Calculated properties

GGA-PBEsol predicts that PdAu [I41/amd] has a resistivity at 300 K of a square wire 8 nm wide, with spin-orbit coupling of 23.1 μΩ cm.